| Crystal | Space group | System | Method | Surface electron affinity (EA) [eV] |
|---|---|---|---|---|
| AgCu2PSe4 | I-42m | (001) surface, ending in half a plane of Cu over 2 Se, from the bulk band edges | DFT-HSE06 | 3.97 |